Computed values

At the PET-OMat-S (machine-learned potential) level, W6PtAl (Pm-3) shows a cell volume (Z = 1) of 127.0 Å³ and a volume per atom of 15.87 Å³.

At the DFT-r2SCAN level, La3GaGe (Pmmn) shows a unit cell volume of 293.3 Å³ and a number of atoms in the cell of 10.

According to PBE+D3(BJ), A7 Sb has a volume of the unit cell (hexagonal axes) of 178.6 Å³ and a number of atoms in the cell of 6.

At the DFT-PBEsol level, MgZnSe2 (P3m1) shows a volume of the unit cell of 96.89 Å³ and a number of atoms in the cell of 4.

According to PET-OMat-S (machine-learned potential), Zn5S4Se (R3m) has a volume of the conventional unit cell (hexagonal axes) of 626.0 Å³, a number of atoms in the cell of 30 and a volume per atom of 20.87 Å³.

At the BLYP level, MnTe (R-3m) shows a conventional cell volume (hexagonal axes, Z = 3) of 157.9 Å³ and a volume per atom of 26.31 Å³.

At the rigid-ion Morse (force field) level, Sr2TiSnO6 (I4/m) (remark: doubtful) shows a conventional cell volume (20 atoms) of 254.7 Å³.

According to DFT (LDA), Zr2O (P4_2/mnm) has a cell volume (6 atoms) of 91.46 Å³ and a volume per atom of 15.24 Å³.

At the SCAN level, La2MoO6 (I-42m) shows a unit cell volume of 295.2 Å³, a number of formula units Z of 2 and a volume per atom of 16.40 Å³.

According to rSCAN, RbKNaP (P6_3mc) has a unit-cell volume (8 atoms) of 257.6 Å³.

According to DFT-PBE, Mg3Mn20P6 (Fm-3m) has a volume of the unit cell (116 atoms) of 1420 Å³.

According to DFT-r2SCAN, LiMnN (P4/nmm) has a unit cell volume (6 atoms) of 61.02 Å³.